Calculated properties

Task: estimate the DFT (PBEsol) result for the (010) surface of Sc3AlN4 (C2/m) (6.2 Å film) (remark: doubtful: the cells may differ in a second way, such as a distortion that only some of them made, so their differences needn't come from the stated change).
Answer: E_surf 2.63 J m⁻²

Task: estimate the r2SCAN meta-GGA result for the (111) surface of TmNiGe3 (Cmmm) (no spin).
Answer: E_surf 1.17 J m⁻²

Q: What does DFT-LDA give for the (11-20) surface of Ga2PSb (R3m) (8.1 Å film)?
A: The E_surf is 0.64 J m⁻².

Q: What does DFT (PBE) give for a MnP-type PtSi(100) slab (11.2 Å slab) (remark: doubtful: it includes the strain energy of another functional's geometry)?
A: The E_surf is 1.51 J m⁻².

Task: estimate the r2SCAN meta-GGA result for the (11-20) surface of Mg2PCl (P-6m2) (13.4 Å film).
Answer: E_surf 0.34 J m⁻²

Q: What does r2SCAN+rVV10 give for a cubic LiTiPtAl(100) slab (F-43m) (remark: may be polar)?
A: The E_surf is 2.39 J m⁻².

Task: estimate the r2SCAN meta-GGA result for an orthorhombic Pd4PbBi2P(101) slab (Imm2).
Answer: E_surf 0.62 J m⁻²

Experiment gives SiO2 (amorphous) a mean surface energy of 0.26 J/m² (296 K, total surface energy, anhydrous, heat of solution).
Task: estimate the PBE+D3(BJ) result for the (110) surface of stishovite (SiO2) (P42/mnm) (14.7 Å film) (remark: doubtful: it includes the strain energy of another functional's geometry).
Answer: E_surf 1.76 J m⁻²

Q: What does r2SCAN+rVV10 give for a cubic Sc3SnB(110) slab (Pm-3m)?
A: The E_surf is 1.80 J m⁻².

Task: estimate the DFT (PBEsol) result for the (10-10) surface of wurtzite CuI (P63mc) (7.3 Å film).
Answer: E_surf 0.16 J m⁻²

Q: What does DFT (PBE) give for a tetragonal WNbSi4(001) slab (I41/amd) (4.0 Å slab) (remark: doubtful: it includes the strain energy of another functional's geometry)?
A: The E_surf is 2.24 J m⁻².

Task: estimate the DFT (PBE) result for a rhombohedral Hf2CO(10-10) slab (R-3m) (5.6 Å slab) (remark: doubtful: it includes the strain energy of another functional's geometry).
Answer: E_surf 2.55 J m⁻²

Task: estimate the r2SCAN meta-GGA result for the (100) surface of Ca2CuO2Cl2 (I4/mmm) (5.7 Å film) (remark: doubtful: it includes the strain energy of another functional's geometry).
Answer: E_surf 0.99 J m⁻²

Q: What does SevenNet-l3i5 (machine-learned potential) give for a hexagonal Au2InGa2(0001) slab (P63/mmc) (6.4 Å slab)?
A: The E_surf is 0.60 J m⁻².

Q: What does r2SCAN meta-GGA give for a tetragonal ThRhBC(001) slab (P4/nmm)?
A: The E_surf is 1.64 J m⁻².

Q: What does DFT (PBE) give for a cubic LiPt2Ga(331) slab (Fm-3m)?
A: The E_surf is 1.12 J m⁻².